Q: What does HSE06 give for mobile holes (h⁺) in rhombohedral ErHCl (R3̄m)?
A: The thermopower at 600 K for a doping level of 1e+18 cm⁻³ is -30 μV/K, the thermopower at 600 K for a doping level of 1e+19 cm⁻³ is -30 μV/K, the thermopower at 600 K for a doping level of 1e+20 cm⁻³ is -27 μV/K and the thermopower at 600 K for a doping level of 1e+21 cm⁻³ is 12 μV/K.

Task: estimate the r2SCAN+SOC result for mobile holes (h⁺) in monoclinic Au₂Tl₂P₂Se₆ (C2/m) (remark: The undoped crystal's own electrons and holes change the coefficient by 10 μV/K or more up to 10¹⁸ per cm³ at 900 K, and the second set's often at heavier doping and lower temperature too. Those values hang on the gap, and on giving electrons and holes the same relaxation time. r2SCAN usually makes a gap too narrow. HSE06 gives these bands a gap of 1.55 eV).
Answer: thermopower at 600 K for a doping level of 1e+18 cm⁻³ 650 μV/K, thermopower at 600 K for a doping level of 1e+19 cm⁻³ 453 μV/K, thermopower at 600 K for a doping level of 1e+20 cm⁻³ 260 μV/K and thermopower at 600 K for a doping level of 1e+21 cm⁻³ 84 μV/K

Task: estimate the HSE06+SOC result for mobile electrons in cubic Cd₇HgTe₈ (F4̄3m).
Answer: thermopower at 600 K for a doping level of 1e+18 cm⁻³ -277 μV/K and thermopower at 600 K for a doping level of 1e+19 cm⁻³ -114 μV/K

Q: What does r2SCAN+SOC give for electrons in SrSnP (P4/nmm) (remark: The undoped crystal's own electrons and holes change the coefficient by 10 μV/K or more up to 10²¹ per cm³ at 300 K, up to 10²¹ at 600 K and up to 10²¹ at 900 K, and the second set's often at heavier doping and lower temperature too. Those values hang on the overlap, and on giving electrons and holes the same relaxation time. r2SCAN can close a real gap. HSE06 gives these bands no gap)?
A: The thermopower at 600 K for a doping level of 1e+18 cm⁻³ is -6 μV/K and the thermopower at 600 K for a doping level of 1e+19 cm⁻³ is -6 μV/K.

Q: What does r2SCAN+SOC give for mobile electrons in hexagonal MoZnN₂ (P6₃mc) (remark: The undoped crystal's own electrons and holes change the coefficient by 10 μV/K or more up to 10¹⁹ per cm³ at 300 K, up to 10²⁰ at 600 K and up to 10²⁰ at 900 K, and the second set's often at heavier doping and lower temperature too. Those values hang on the gap, and on giving electrons and holes the same relaxation time. r2SCAN usually makes a gap too narrow. HSE06 gives these bands a gap of 0.53 eV)?
A: The thermopower at 600 K for a doping level of 1e+18 cm⁻³ is -100 μV/K, the thermopower at 600 K for a doping level of 1e+19 cm⁻³ is -130 μV/K, the thermopower at 600 K for a doping level of 1e+20 cm⁻³ is -214 μV/K and the thermopower at 600 K for a doping level of 1e+21 cm⁻³ is -98 μV/K.

Task: estimate the r2SCAN+SOC result for mobile holes (h⁺) in orthorhombic CdCa₂P₂ (Cmc2₁).
Answer: thermopower at 600 K for a doping level of 1e+18 cm⁻³ 555 μV/K, thermopower at 600 K for a doping level of 1e+19 cm⁻³ 360 μV/K, thermopower at 600 K for a doping level of 1e+20 cm⁻³ 192 μV/K and thermopower at 600 K for a doping level of 1e+21 cm⁻³ 97 μV/K

Task: estimate the r2SCAN+SOC result for mobile holes (h⁺) in orthorhombic SnZn₂GeN₄ (Pmn2₁) (remark: The undoped crystal's own electrons and holes change the coefficient by 10 μV/K or more up to 10¹⁸ per cm³ at 900 K, and the second set's often at heavier doping and lower temperature too. Those values hang on the gap, and on giving electrons and holes the same relaxation time. r2SCAN usually makes a gap too narrow. HSE06 gives these bands a gap of 1.94 eV).
Answer: thermopower at 600 K for a doping level of 1e+18 cm⁻³ 638 μV/K, thermopower at 600 K for a doping level of 1e+19 cm⁻³ 441 μV/K, thermopower at 600 K for a doping level of 1e+20 cm⁻³ 253 μV/K and thermopower at 600 K for a doping level of 1e+21 cm⁻³ 124 μV/K

Task: estimate the r2SCAN+SOC result for electrons in C4H6ClLiO6 (P-1) (remark: The electrons are so heavy that they may hop rather than move in bands, which the calculation assumes).
Answer: thermopower at 600 K for a doping level of 1e+18 cm⁻³ -775 μV/K, thermopower at 600 K for a doping level of 1e+19 cm⁻³ -577 μV/K, thermopower at 600 K for a doping level of 1e+20 cm⁻³ -378 μV/K and thermopower at 600 K for a doping level of 1e+21 cm⁻³ -179 μV/K